{"compound": "Ba6Ag5Au", "space_group": "Cmmm, no. 65", "method": "r2SCAN", "mean interband ε2 from 800 to 2500 nm": 3.8}
{"compound": "Ca2RhP", "space_group": "Amm2, no. 38", "method": "r2SCAN", "mean interband ε2 from 800 to 2500 nm": 8.3}
{"compound": "ScMn2B4", "space_group": "Immm, no. 71", "method": "r2SCAN", "mean interband ε2 from 800 to 2500 nm": 25}
{"compound": "TaRh2Pt4", "space_group": "C2/m", "method": "r2SCAN", "mean interband ε2 from 800 to 2500 nm": 79}